Within r2SCAN meta-GGA, ScRhSb in F-43m is found to have an energy above the ground-state hull of 0.0 meV atom⁻¹, an E_coh of 5.05 eV per atom, a DOS(EF) of 0.86 per eV per atom, a Sommerfeld parameter γ from the bare DOS at EF of 6.12 mJ/(mol K²), a crystallographic density Dx of 7.21 g/cc and a formation energy E_f calculated with spin–orbit coupling (SOC) of -1.045 eV per atom.

face-centered cubic platinum (Pt) was studied in r2SCAN meta-GGA, where its vibrational entropy at 50 K equals 6.0 J/(mol K), its vibrational entropy at 100 K equals 16.8 J/(mol K), its vibrational entropy at 200 K equals 32.0 J/(mol K), its vibrational entropy at 298 K equals 41.5 J/(mol K), its vibrational entropy at 600 K equals 58.7 J/(mol K) and its vibrational entropy at 1000 K equals 71.3 J/(mol K). As measured, it has a standard entropy of 41.84 J/(mol K) (298 K).